## LuNbO4 in P2/c, Mg on Lu's site, in the growth that favours it most
r2SCAN with HSE06 band edges results
remark: further charges may be stable
defect formation energy E^f for a mid-gap Fermi level: 0.68 eV